With DFT-r2SCAN, we obtain for KBa3Ce3PaAs8 [R-3m] a volume of 30.8 A^3/atom.

With DFT-r2SCAN, we obtain for Mg5Cu6Zn [Immm] a volume of 14.7 A^3/atom.

Calculations on Rb2NpTaS6 [R-3m] with r2SCAN+rVV10 yield a volume of 26.5 A^3/atom.

With DFT-r2SCAN, we obtain for Cs2RbH3 [P-3m1] a volume of 26.2 A^3/atom.

With r2SCAN+rVV10, we obtain for RbBaInP2 [C2/m] a volume of 32.6 A^3/atom.

Calculations on ZnNiGeO4 [Cmcm] with r2SCAN+U yield a volume of 10.8 A^3/atom.

With DFT-r2SCAN, we obtain for CaW2Si2C [P4/mmm] a volume of 15.9 A^3/atom.

With DFT-r2SCAN, we obtain for Mg2V4B9 [R-3m] a volume of 9.2 A^3/atom.

Calculations on MnHg3Se4 [P-42m] with MACE-MPA-0 (machine-learned potential) yield a volume of 29.6 A^3/atom.

With PET-OMat-S (machine-learned potential), we obtain for BaPdO3 [P63mc] ([11-20] axis strained uniaxially by +2.4%) a volume of 16.0 A^3/atom.

With WC, we obtain for MoRu2RhAl2 [P4mm] a volume of 13.7 A^3/atom.

Calculations on YMgRh2 [P4/mmm] with DFT-r2SCAN yield a volume of 17.3 A^3/atom.